Simulation summary

compound	symmetry	system	functional	softest optical mode frequency at q = 0 (negative if unstable) [cm-1]
NbRh3Ga2	P4/mmm	lattice parameters set to VRh3Ga2 values	HSEsol	112.3
TiRu3	Pm-3m	-	PBEsol	140.5